Within DFT (r2SCAN), Ba₂FeIO₆ in No. 225 is found to have a density-of-states mass of the electrons of 3.64 mₑ, an electron mass in the lightest direction of 3.41 mₑ, an electron mass in the heaviest direction of 3.41 mₑ, an electrons' distance to the next band at their edge of 0.15 eV, a density-of-states mass of the holes of 0.72 mₑ and a hole mass in the lightest direction of 0.32 mₑ.

Within r2SCAN+D4, Cu₃AuI₄ in No. 215 is found to have a density-of-states mass of the electrons of 0.17 mₑ, an electrons' least distance to the next band, among the states near their edge of 1.26 eV, an electron mass in the lightest direction of 0.17 mₑ, an electron mass in the heaviest direction of 0.17 mₑ, an electrons' distance to the next band at their edge of 1.32 eV and a density-of-states mass of the holes of 2.25 mₑ.

AlGeS₃ in No. 148 was studied in r2SCAN+rVV10, where its density-of-states mass of the electrons equals 3.01 mₑ, its electron mass in the lightest direction equals 0.42 mₑ, its electron mass in the heaviest direction equals 12.09 mₑ, its electrons' distance to the next band at their edge equals 0.35 eV, its density-of-states mass of the holes equals 3.44 mₑ and its hole mass in the lightest direction equals 0.96 mₑ.

Within DFT (r2SCAN), hexagonal LiZnSb in P63mc is found to have a density-of-states mass of the electrons of 0.94 mₑ, an electron mass in the lightest direction of 0.22 mₑ, an electron mass in the heaviest direction of 0.73 mₑ, an electrons' distance to the next band at their edge of 0.48 eV, a density-of-states mass of the holes of 0.50 mₑ and a hole mass in the lightest direction of 0.10 mₑ.

BaSrGeO₄ in No. 62 was studied in DFT (r2SCAN), where its density-of-states mass of the electrons equals 0.41 mₑ, its electron mass in the lightest direction equals 0.41 mₑ, its electron mass in the heaviest direction equals 0.42 mₑ, its electrons' distance to the next band at their edge equals 0.98 eV, its density-of-states mass of the holes equals 4.40 mₑ and its hole mass in the lightest direction equals 2.17 mₑ.

LaAcO₂Te in No. 107 was studied in DFT (r2SCAN), where its density-of-states mass of the electrons equals 0.75 mₑ, its electron mass in the lightest direction equals 0.49 mₑ, its electron mass in the heaviest direction equals 2.35 mₑ, its electrons' distance to the next band at their edge equals 0.24 eV, its density-of-states mass of the holes equals 3.70 mₑ and its hole mass in the lightest direction equals 0.44 mₑ.

LiAl7Si2N10 in P21 was studied in DFT (r2SCAN), where its density-of-states mass of the electrons equals 0.35 mₑ, its electron mass in the lightest direction equals 0.35 mₑ, its electron mass in the heaviest direction equals 0.38 mₑ, its electrons' distance to the next band at their edge equals 1.12 eV, its density-of-states mass of the holes equals 5.97 mₑ and its hole mass in the lightest direction equals 1.70 mₑ.

Within r2SCAN+rVV10, GePSe in No. 5 is found to have a density-of-states mass of the electrons of 1.48 mₑ, an electron mass in the lightest direction of 0.70 mₑ, an electron mass in the heaviest direction of 1.36 mₑ, an electrons' distance to the next band at their edge of 0.92 eV, a density-of-states mass of the holes of 1.59 mₑ and a hole mass in the lightest direction of 0.85 mₑ.

Mn₂SeS in No. 194 was studied in DFT (r2SCAN), where its density-of-states mass of the electrons equals 1.74 mₑ, its electron mass in the lightest direction equals 0.79 mₑ, its electron mass in the heaviest direction equals 0.90 mₑ, its electrons' distance to the next band at their edge equals 0.32 eV, its density-of-states mass of the holes equals 0.86 mₑ and its hole mass in the lightest direction equals 0.51 mₑ.

Within DFT (r2SCAN), AgP₂ in No. 14 is found to have a density-of-states mass of the electrons of 0.94 mₑ, an electron mass in the lightest direction of 0.36 mₑ, an electron mass in the heaviest direction of 1.01 mₑ, an electrons' distance to the next band at their edge of 0.61 eV, a density-of-states mass of the holes of 0.78 mₑ and a hole mass in the lightest direction of 0.29 mₑ.

Na₄CuAgAs₂ in No. 51 was studied in r2SCAN+rVV10, where its density-of-states mass of the electrons equals 0.46 mₑ, its electron mass in the lightest direction equals 0.14 mₑ, its electron mass in the heaviest direction equals 0.87 mₑ, its electrons' distance to the next band at their edge equals 0.08 eV, its density-of-states mass of the holes equals 0.98 mₑ and its hole mass in the lightest direction equals 0.15 mₑ.

AgBiI4 in P2/m was studied in r2SCAN+D4, where its density-of-states mass of the electrons equals 0.47 mₑ, its electrons' least distance to the next band, among the states near their edge equals 0.63 eV, its electron mass in the lightest direction equals 0.22 mₑ, its electron mass in the heaviest direction equals 0.91 mₑ, its electrons' distance to the next band at their edge equals 0.80 eV and its density-of-states mass of the holes equals 4.26 mₑ.

Na₂AgSbS₃ in No. 11 was studied in DFT (r2SCAN), where its density-of-states mass of the electrons equals 1.39 mₑ, its electron mass in the lightest direction equals 0.39 mₑ, its electron mass in the heaviest direction equals 1.45 mₑ, its electrons' distance to the next band at their edge equals 0.13 eV, its density-of-states mass of the holes equals 1.55 mₑ and its hole mass in the lightest direction equals 0.65 mₑ.

Within r2SCAN+rVV10, SrSb₂S₄ in No. 166 is found to have a density-of-states mass of the electrons of 0.78 mₑ, an electron mass in the lightest direction of 0.22 mₑ, an electrons' distance to the next band at their edge of 0.36 eV, a density-of-states mass of the holes of 1.76 mₑ, a hole mass in the lightest direction of 1.51 mₑ and a hole mass in the heaviest direction of 2.53 mₑ.

Sr₃Cd₆Sb₄P₂ in No. 12 was studied in r2SCAN+rVV10, where its density-of-states mass of the electrons equals 0.48 mₑ, its electron mass in the lightest direction equals 0.11 mₑ, its electron mass in the heaviest direction equals 4.48 mₑ, its electrons' distance to the next band at their edge equals 0.73 eV, its density-of-states mass of the holes equals 0.69 mₑ and its hole mass in the lightest direction equals 0.18 mₑ.

MoTe₄I in No. 2 was studied in DFT (r2SCAN), where its density-of-states mass of the electrons equals 0.81 mₑ, its electron mass in the lightest direction equals 0.19 mₑ, its electron mass in the heaviest direction equals 1.00 mₑ, its electrons' distance to the next band at their edge equals 0.88 eV, its density-of-states mass of the holes equals 1.35 mₑ and its hole mass in the lightest direction equals 0.34 mₑ.